Calculations on CoV2O10P2 [P2_1/c] (at 600 K) with r2SCAN+U yield an upper cut-off frequency enclosing 50% of the integrated spectral thermal conductivity κ(ω) of 73 cm^-1 and an upper cut-off frequency enclosing 90% of the integrated spectral thermal conductivity κ(ω) of 420 cm^-1.

With DFT (r2SCAN), we obtain for AgTeSe2 [I4mm] a real relative permittivity (n² − k²) at 633 nm of -0.84 and an imaginary part of the relative permittivity at 633 nm of 30.